Simulation summary

According to PBEsol, AgIn2PSe2 [I-4m2] has a second-order elastic constant C44 of 23.34 GPa, a Poisson's ratio (Voigt–Reuss–Hill average) of 0.356, a speed of sound (longitudinal, polycrystalline) of 3.878 km/s, a shear sound speed (polycrystalline) of 1.831 km/s and a Debye temperature (elastic) of 205.3 K.